crystal; space group; case; theory; remark; MLIP energy of adjacent coadsorbed H2O fragments (MLIP-relaxed structures) [eV]
Ni8Pt8B (nickel platinum boride); I4/mmm; (111) surface plane; PET-MAD, on structures that it relaxed and DFT didn't; on the B side of (111), O next to B, H to Ni and Pt; -1.71